First-principles data

Calculations on tetragonal YSrB12 (No. 123) with r2SCAN yield a ΔE_f of -0.5 eV/atom.
Calculations on alpha-tungsten monocarbide (under uniaxial strain of +0.8% in the [0001] direction) with PBEsol yield a N(E) within ~0.2 eV of E_F of 0.142 states/eV per atom, an elastic strain energy of 1.826 meV per atom and a uniaxial stress σ (positive in tension) of 7.185 GPa.
Calculations on monoclinic NiMgSc3 (No. 11) with r2SCAN yield a mean atomic volume of 22 Å³ per atom.
Calculations on tetragonal AuPt4La2P3 (No. 115) with r2SCAN yield a R at λ = 450 nm of 47 %, a R at λ = 550 nm of 47 %, a R at λ = 633 nm of 43 % and a R at λ = 650 nm of 42 %.
Calculations on SrIn2Si2O8 (P21/c) with HSE06 yield a calculated energy band gap of 4.4 eV.
Calculations on rhombohedral Hf3Sc5C8 (No. 166) (at the lattice parameters of Sc5Hf3N8) with PBEsol yield a calculated energy band gap of 0.0 eV.
With r²SCAN with HSE06 band edges, we obtain for the point defect Si_{Al} in hexagonal AlBeLa3S7 (No. 173) (remark: further charges may be stable) a charge-state transition level (-/+) referenced to the VBM of 1.74 eV and a charge-state transition level (-/+) under the CBM of 1.27 eV.
With RPA@r²SCAN, we obtain for tetragonal ordered Hf0.5Ti2.5Si2 (No. 83) a ΔE_f of -0.7 eV/atom.